First-principles data

Ag3Sn (Fm-3m)
functional: DFT (r2SCAN)
shortest Ag–Ag distance: 2.91 Å
nearest-neighbour bond length d(Ag–Sn): 2.91 Å

LaCu2PuO2Te2 (P4mm)
functional: DFT (r2SCAN)
nearest-neighbour bond length d(Pu–O): 2.35 Å
nearest-neighbour bond length d(La–O): 2.41 Å
nearest-neighbour bond length d(Cu–Te): 2.64 Å

Ti6RhAs2 (P-62m)
functional: DFT (r2SCAN)
nearest-neighbour bond length d(Ti–Rh): 2.49 Å
nearest-neighbour bond length d(Ti–As): 2.65 Å

MgAu6Al5 (Cmmm)
functional: DFT (r2SCAN)
nearest-neighbour bond length d(Au–Al): 2.71 Å
nearest-neighbour bond length d(Mg–Au): 2.81 Å

LaN2 (C2/c)
functional: DFT (r2SCAN)
shortest N–N distance: 1.29 Å
nearest-neighbour bond length d(La–N): 2.38 Å

RbKUCl6 (P-31c)
functional: r²SCAN+U
nearest-neighbour bond length d(U–Cl): 2.64 Å
nearest-neighbour bond length d(K–Cl): 3.14 Å
nearest-neighbour bond length d(Rb–Cl): 3.32 Å

Ta6NiRu5 (Immm)
functional: DFT (r2SCAN)
nearest-neighbour bond length d(Ta–Ru): 2.66 Å
nearest-neighbour bond length d(Ta–Ni): 2.72 Å

Li2In2Se3S (C2)
functional: r²SCAN+rVV10
nearest-neighbour bond length d(Li–S): 2.41 Å
nearest-neighbour bond length d(In–S): 2.49 Å
nearest-neighbour bond length d(Li–Se): 2.53 Å

Ba2CuMgSb2F14 (P-1)
functional: DFT (r2SCAN)
nearest-neighbour bond length d(Cu–F): 1.85 Å
nearest-neighbour bond length d(Mg–F): 1.91 Å
nearest-neighbour bond length d(Sb–F): 2.01 Å
nearest-neighbour bond length d(Ba–F): 2.49 Å

SrNiP (P6_3/mmc)
functional: DFT (r2SCAN)
nearest-neighbour bond length d(Ni–P): 2.25 Å
nearest-neighbour bond length d(Sr–Ni): 3.19 Å

Ba4InO (Cmcm)
functional: r²SCAN+rVV10
nearest-neighbour bond length d(Ba–O): 2.66 Å
nearest-neighbour bond length d(Ba–In): 3.74 Å

KCoUTe3 (Cmcm)
functional: r²SCAN+rVV10
nearest-neighbour bond length d(Co–Te): 2.60 Å
nearest-neighbour bond length d(U–Te): 3.04 Å
nearest-neighbour bond length d(K–Te): 3.47 Å

MgFe3B4 (Cmcm)
functional: DFT (r2SCAN)
shortest B–B distance: 1.88 Å
nearest-neighbour bond length d(Fe–B): 2.04 Å
nearest-neighbour bond length d(Mg–B): 2.48 Å

Nb3MnB7 (Cmcm)
functional: DFT (r2SCAN)
shortest B–B distance: 1.70 Å
nearest-neighbour bond length d(Mn–B): 2.16 Å
nearest-neighbour bond length d(Nb–B): 2.38 Å

C13H9AgN4O3 (Cc)
functional: r²SCAN+rVV10
nearest-neighbour bond length d(C–H): 1.08 Å
nearest-neighbour bond length d(O–N): 1.24 Å
nearest-neighbour bond length d(C–N): 1.31 Å
nearest-neighbour bond length d(Ag–N): 2.22 Å

Pt4Cu7 (P-1)
functional: DFT (r2SCAN)
nearest-neighbour bond length d(Pt–Cu): 2.57 Å
shortest Cu–Cu distance: 2.60 Å